DFT results

Within r²SCAN+D3(BJ), Pt3Ta2S6Se4 [P3m1] is found to have a unit-cell volume of 304.8 Å³ and a number of atoms in the cell of 15.
Si7C [Pmm2] was studied in GFN1-xTB (tight binding), where its cell volume V equals 150.5 Å³ and its number of atoms in the cell equals 8.